- CdSiAsP (No. 9): r2SCAN lattice vibrational free energy at 50 K 42 meV/atom, lattice vibrational free energy at 100 K 38 meV/atom, lattice vibrational free energy at 200 K 22 meV/atom, lattice vibrational free energy at 298 K -5 meV/atom, lattice vibrational free energy at 600 K -126 meV/atom, lattice vibrational free energy at 1000 K -344 meV/atom
- CuAu-type CuInSe$_{2}$: r2SCAN+rVV10 lattice vibrational free energy at 50 K 24 meV/atom, lattice vibrational free energy at 100 K 18 meV/atom, lattice vibrational free energy at 298 K -43 meV/atom, lattice vibrational free energy at 600 K -197 meV/atom, lattice vibrational free energy at 1000 K -461 meV/atom
- MgNiO2 (I41/amd): r2SCAN+U lattice vibrational free energy at 50 K 68 meV/atom, lattice vibrational free energy at 100 K 67 meV/atom, lattice vibrational free energy at 200 K 61 meV/atom, lattice vibrational free energy at 298 K 49 meV/atom, lattice vibrational free energy at 600 K -27 meV/atom, lattice vibrational free energy at 1000 K -182 meV/atom
- Ga$_{7}$BN$_{8}$ (No. 8): r2SCAN lattice vibrational free energy at 50 K 84 meV/atom, lattice vibrational free energy at 100 K 83 meV/atom, lattice vibrational free energy at 200 K 77 meV/atom, lattice vibrational free energy at 298 K 65 meV/atom, lattice vibrational free energy at 600 K -4 meV/atom, lattice vibrational free energy at 1000 K -149 meV/atom
- CsC$_{4}$O$_{2}$N$_{2}$H$_{3}$S (No. 12): r2SCAN lattice vibrational free energy at 50 K 164 meV/atom, lattice vibrational free energy at 100 K 161 meV/atom, lattice vibrational free energy at 200 K 151 meV/atom, lattice vibrational free energy at 298 K 137 meV/atom, lattice vibrational free energy at 600 K 69 meV/atom, lattice vibrational free energy at 1000 K -62 meV/atom
- CoHfF$_{6}$ (No. 148): r2SCAN+U lattice vibrational free energy at 50 K 49 meV/atom, lattice vibrational free energy at 100 K 46 meV/atom, lattice vibrational free energy at 200 K 32 meV/atom, lattice vibrational free energy at 298 K 9 meV/atom, lattice vibrational free energy at 600 K -101 meV/atom, lattice vibrational free energy at 1000 K -305 meV/atom
- Ti3AlC2 (P63/mmc): r2SCAN lattice vibrational free energy at 50 K 72 meV/atom, lattice vibrational free energy at 100 K 71 meV/atom, lattice vibrational free energy at 200 K 65 meV/atom, lattice vibrational free energy at 298 K 52 meV/atom, lattice vibrational free energy at 600 K -23 meV/atom, lattice vibrational free energy at 1000 K -177 meV/atom
- MnP$_{2}$O$_{8}$ (No. 15): r2SCAN+U lattice vibrational free energy at 50 K 98 meV/atom, lattice vibrational free energy at 100 K 97 meV/atom, lattice vibrational free energy at 200 K 91 meV/atom, lattice vibrational free energy at 298 K 80 meV/atom, lattice vibrational free energy at 600 K 14 meV/atom, lattice vibrational free energy at 1000 K -123 meV/atom
- BaIn$_{2}$O$_{4}$ (No. 62): r2SCAN lattice vibrational free energy at 50 K 52 meV/atom, lattice vibrational free energy at 100 K 50 meV/atom, lattice vibrational free energy at 200 K 39 meV/atom, lattice vibrational free energy at 298 K 18 meV/atom, lattice vibrational free energy at 600 K -82 meV/atom, lattice vibrational free energy at 1000 K -273 meV/atom
- CuMg$_{2}$InS$_{4}$ (No. 121): r2SCAN lattice vibrational free energy at 50 K 40 meV/atom, lattice vibrational free energy at 100 K 37 meV/atom, lattice vibrational free energy at 200 K 21 meV/atom, lattice vibrational free energy at 298 K -5 meV/atom, lattice vibrational free energy at 600 K -124 meV/atom, lattice vibrational free energy at 1000 K -342 meV/atom
- Cd$_{2}$ZnO$_{3}$ (No. 44): r2SCAN lattice vibrational free energy at 50 K 50 meV/atom, lattice vibrational free energy at 100 K 47 meV/atom, lattice vibrational free energy at 200 K 31 meV/atom, lattice vibrational free energy at 600 K -105 meV/atom, lattice vibrational free energy at 1000 K -311 meV/atom
- Ca$_{2}$MnTiO$_{6}$ (No. 14): r2SCAN+U lattice vibrational free energy at 50 K 67 meV/atom, lattice vibrational free energy at 100 K 67 meV/atom, lattice vibrational free energy at 200 K 59 meV/atom, lattice vibrational free energy at 298 K 45 meV/atom, lattice vibrational free energy at 600 K -35 meV/atom, lattice vibrational free energy at 1000 K -196 meV/atom
- ordered ZnSiAs$_{1.5}$P$_{0.5}$ (No. 5): r2SCAN lattice vibrational free energy at 50 K 43 meV/atom, lattice vibrational free energy at 100 K 40 meV/atom, lattice vibrational free energy at 200 K 25 meV/atom, lattice vibrational free energy at 298 K 1 meV/atom, lattice vibrational free energy at 600 K -114 meV/atom, lattice vibrational free energy at 1000 K -324 meV/atom
- Ba$_{3}$Nb$_{2}$VO$_{9}$ (No. 164): r2SCAN+U lattice vibrational free energy at 50 K 58 meV/atom, lattice vibrational free energy at 100 K 56 meV/atom, lattice vibrational free energy at 200 K 45 meV/atom, lattice vibrational free energy at 298 K 26 meV/atom, lattice vibrational free energy at 600 K -69 meV/atom, lattice vibrational free energy at 1000 K -253 meV/atom
- CoRhF$_{6}$ (No. 2): r2SCAN+U lattice vibrational free energy at 50 K 56 meV/atom, lattice vibrational free energy at 100 K 55 meV/atom, lattice vibrational free energy at 200 K 44 meV/atom, lattice vibrational free energy at 298 K 25 meV/atom, lattice vibrational free energy at 600 K -71 meV/atom, lattice vibrational free energy at 1000 K -256 meV/atom
- CuFeP$_{2}$O$_{7}$ (No. 1): r2SCAN+U lattice vibrational free energy at 50 K 87 meV/atom, lattice vibrational free energy at 100 K 85 meV/atom, lattice vibrational free energy at 200 K 76 meV/atom, lattice vibrational free energy at 298 K 60 meV/atom, lattice vibrational free energy at 600 K -20 meV/atom, lattice vibrational free energy at 1000 K -177 meV/atom